Simulation summary

AlWN2 [P63/mmc, hexagonal]; SevenNet-l3i5 (machine-learned potential); cell volume: 79.36 Å³; number of formula units Z: 2
layered LiNiO2 [R-3m]; DFT (PBE); cell volume (hexagonal axes, Z = 3): 103.0 Å³
YHg [Pm-3m, cubic]; DFT (r2SCAN); cell volume: 50.86 Å³; number of atoms in the cell: 2
ZrTiSi4 [P-1, triclinic]; DFT (PBEsol); cell volume: 182.7 Å³; number of formula units Z: 2
YMn2Cu2As2Te2 [P-3m1, trigonal]; DFT (r2SCAN); cell volume: 208.0 Å³; number of formula units Z: 1
GaBiO4 [Cmmm]; DFT (r2SCAN); cell volume: 141.0 Å³; number of atoms in the cell: 12
Mg2Al2Se4S [P3m1, trigonal]; r2SCAN+rVV10; cell volume: 203.0 Å³; number of formula units Z: 1
Rb2VBr5 [I4mm]; SevenNet-l3i5 (machine-learned potential); cell volume: 612.3 Å³; number of atoms in the cell: 16; volume per atom: 38.27 Å³